DFT results

As2Se3 (space group C2/m) was studied in r2SCAN+SOC (remark: The undoped crystal's own electrons and holes change the coefficient by 10 μV/K or more up to 10¹⁸ per cm³ at 600 K and up to 10¹⁹ at 900 K, and the second set's often at heavier doping and lower temperature too. Those values, of which some even have their sign reversed, hang on the gap, and on giving electrons and holes the same relaxation time. r2SCAN usually makes a gap too narrow. HSE06 gives these bands a gap of 1.03 eV), where its undoped Seebeck coefficient at 600 K equals -342 uV/K and its undoped Seebeck coefficient at 900 K equals -244 uV/K.

La2Zr2O5Se2 (space group I4/mmm) was studied in r2SCAN, where its E_above_hull equals 15 meV atom⁻¹, its cohesive energy Ec equals 6.83 eV/atom and its mass density equals 5.60 g/cm3.

Within r2SCAN, the (10-10) surface of Ti6SiAs2 (space group P-62m) (ending in Ti over As) is found to have a surface energy of 1.9 J m-2.

A statistically disordered mixed crystal of NbSeS (space group P63/mmc) was studied in r2SCAN+rVV10, where its formation energy per atom equals -1.1 eV/atom.